When a native Cl interstitial (Cl_i) in ordered Hg0.25Cd0.75Cl2 (R-3m) (Δμ from equilibrium with the host's decomposition products) is calculated with r²SCAN+rVV10 with HSE06 band edges, the defect formation energy ΔHD,q (q = +2, EF = EV) is 1.40 eV, the defect formation energy ΔHD,q (q = +1, EF = EV) is 0.81 eV, the defect formation energy ΔHD,q (q = 0, EF = EV) is 2.58 eV and the defect formation energy ΔHD,q (q = -1, EF = EV) is 4.62 eV.
We ran PBE0 on PtSe2 (P-3m1) (geometry optimized with r2SCAN) (remark: it relaxed far from the starting structure) and found that its calculated lowest direct bandgap is 1.86 eV.
When HgSbO2F (P2_1/m) is calculated with r²SCAN+rVV10, the average volume per atom is 15.8 Å³/atom.
When In2Se3 (C2) is calculated with HSE, the calculated bandgap energy is 1.28 eV. Measurements on In2Se3 (phase not stated) find a band gap of 1.3 eV.
When a missing N atom (VN) in Ca(SCN)2 (C2/c) is calculated with r²SCAN with HSE06 band edges, the ZPL energy for electron capture by the +1 charge state is 2.54 eV, the average phonon energy ⟨ħω⟩ for electron trapping at a defect of charge +1 is 81 meV and the PL FWHM (300 K, electron capture, initial charge +1) is 0.67 eV.
We ran r²SCAN shifted to the HSE06 gap on K3CuH4 (Pmmn) and found that its n (E ∥ a, λ = 589 nm) is 1.92, its RI at 589 nm (along b) is 1.87 and its refractive index along the c axis at 589 nm is 1.92.
We ran r²SCAN+U on SrMnF5 (C2/c) and found that its shear modulus μ is 21.4 GPa, its Young's modulus (Y) is 57.9 GPa, its Poisson's ratio ν is 0.35, its ρ is 3.50 g cm⁻³, its B is 65.8 GPa and its elastic anisotropy (universal index) is 7.0.
We ran r²SCAN+SOC on La2MnFeO6 (C2/m) and found that its magnetic anisotropy energy (MAE) is 0.23 meV per magnetic atom.
We ran HSEsol on PbIn32Sn8S31 (P1) and found that its net magnetic moment μ is 0.00 μ_B/atom.
We ran GGA-PBEsol on MgGeIn2Ga2O8 (Cm) and found that its average volume per atom is 11.8 Å³/atom.
We ran r²SCAN on SrCaAg2F6 (P2_1/c) and found that its energy separation ΔE to the next valence band is 0.00 eV.
We ran r²SCAN on ZnGa2TeS3 (P1) (remark: signs depend on the cell's orientation) and found that its e31 is -0.01 C m⁻², its e32 is -0.02 C m⁻², its e33 is -0.02 C m⁻², its e34 is 0.04 C m⁻², its e35 is 0.07 C m⁻² and its e36 is -0.09 C m⁻².